First-principles data

Within r²SCAN, the Y-Sc-Ga compound YSc2Ga9 (P4/mmm) is found to have an interband ε2 at 0.5 eV of 53, an interband ε2 at 0.75 eV of 20, an interband ε2 at 1 eV of 16, an interband ε2 at 1.25 eV of 33, an interband ε2 at 1.5 eV of 44 and an interband ε2 at 2 eV of 36.
the niobium platinum telluride Nb2PtTe6 (C2/m) was studied in r²SCAN+rVV10, where its interband ε2 at 3 eV equals 13 and its interband ε2 at 5 eV equals 9.0.
Within r²SCAN, the Au-Zn-Ga compound AuZnGa4 (P222) is found to have an interband ε2 at 0.5 eV of 196, an interband ε2 at 0.75 eV of 154, an interband ε2 at 1 eV of 109, an interband ε2 at 1.25 eV of 75, an interband ε2 at 1.5 eV of 52 and an interband ε2 at 2 eV of 29.
Within r²SCAN, Cu2GeO3 (Imm2) is found to have an interband ε2 at 3 eV of 2.3 and an interband ε2 at 5 eV of 3.5.